| Compound | Symmetry | System | Theory | Remark | Result |
|---|---|---|---|---|---|
| 2H-MoS2 | - | V_S-Ti_Mo pair | r2SCAN meta-GGA | - | minimum energy found with respect to the nearest pair for charge -2 and defect–defect distance 3.98 Å 0.11 eV; minimum energy found with respect to the nearest pair for charge -2 and defect–defect distance 4.61 Å 0.22 eV; minimum energy found with respect to the nearest pair for charge -2 and defect–defect distance 5.08 Å 0.18 eV |
| GaAs | - | Mg_Ga-Be_Ga pair | r2SCAN meta-GGA | - | minimum energy found with respect to the nearest pair for charge -2 and defect–defect distance 5.67 Å -0.07 eV |
| wurtzite AlN | P63mc | Be on Al's site next to a vacancy of Al | r2SCAN meta-GGA | Be_Al–v_Al(-4) may not be converged; Be_Al–v_Al can rearrange into a lower defect | minimum energy found with respect to the nearest pair for charge -4 and defect–defect distance 4.37 Å -0.43 eV |
| AlAs | - | V_Al-Be_Al pair | r2SCAN meta-GGA | Be_Al–v_Al can rearrange into a lower defect | minimum energy found with respect to the nearest pair for charge -4 and defect–defect distance 5.68 Å -0.35 eV |
| zinc-blende InP | F-43m | S on P's site next to Sn on In's site | r2SCAN meta-GGA | - | minimum energy found with respect to the nearest pair for charge +2 and defect–defect distance 4.9 Å -0.33 eV |
| sinoite (Si2N2O) | - | F_O-B_Si pair | r2SCAN meta-GGA | - | minimum energy found with respect to the nearest pair for charge 0 and defect–defect distance 3.34 Å 2.07 eV; minimum energy found with respect to the nearest pair for charge 0 and defect–defect distance 3.69 Å 2.06 eV; minimum energy found with respect to the nearest pair for charge 0 and defect–defect distance 3.76 Å 2.11 eV; minimum energy found with respect to the nearest pair for charge 0 and defect–defect distance 4.0 Å 2.06 eV |
| ZnO | - | Mg_Zn-Mg_Zn pair | r2SCAN meta-GGA | - | minimum energy found with respect to the nearest pair for charge 0 and defect–defect distance 4.56 Å 0.00 eV |
| m-ZrO2 | - | F_O-C_O pair | r2SCAN meta-GGA | - | minimum energy found with respect to the nearest pair for charge -1 and defect–defect distance 4.75 Å 0.31 eV; minimum energy found with respect to the nearest pair for charge -1 and defect–defect distance 4.85 Å 0.36 eV |
| GaN | - | C_N-As_N pair | r2SCAN meta-GGA | - | minimum energy found with respect to the nearest pair for charge -1 and defect–defect distance 4.5 Å -0.05 eV |